Simulation summary

[r2SCAN+rVV10] Hg₂CdSbF₆ [P3̄1m, no. 162]: minimum plasma energy over polarizations = 0.07 eV, fraction of incident solar radiation absorbed by a flat surface = 43 %, negative of the ratio of the real to the imaginary part of the permittivity at 633 nm = 1.88, optical reflectance for 633 nm light = 56 %
[r2SCAN meta-GGA] LaCeTaO₆ [P321, no. 150]: net magnetic moment μ = 0.00 μB/atom
[rSCAN] BeZnS2 [P3m1], +2% uniaxial strain along [0001], other dimensions held: m_h* (harmonic average over directions) = 0.564 m_0, strain-induced change in total energy = 3.846 meV atom⁻¹, uniaxial stress (tension positive) = 3.784 GPa
[r2SCAN+U+rVV10] Tl₂CoCl₄ [Pnma, no. 62]: maximum local magnetic moment = 2.56 μB, net magnetization = 0.00 T, magnetic energy difference ΔE = E_other − E_FM (lowest-energy other order) = -1 meV per magnetic atom
[r2SCAN meta-GGA] BaNbN₂ [P4/nmm, no. 129]: enthalpy of formation = -1.15 eV atom⁻¹
[DFT (PBEsol)] CrFeTe₂ [Pmmn, no. 59], superlattice with 2/2 periodicity: volumetric mass density = 7.868 g/cm3, mean distance to the closest neighbouring atom = 2.663 Å, lattice parameter along the a axis = 4.038 Å, b-axis lattice constant = 5.457 Å, c-axis lattice parameter = 13.91 Å, average distance from Cr to its 8 nearest neighbors = 2.728 Å
[DFT (PBE)] Ni₂AgSn [Fm3̄m, no. 225]: volumetric mass density = 9.622 g/cm3, mean distance to the closest neighbouring atom = 2.681 Å, lattice parameter along the a axis = 6.192 Å, mean bond length between the Ag site and its 8 nearest neighbours = 2.681 Å
[r2SCAN, for the best-conducting or the mean polarisation] SrNiCuSi [R3m, no. 160]: lowest plasmon energy for the most conductive or the average polarisation = 12.70 eV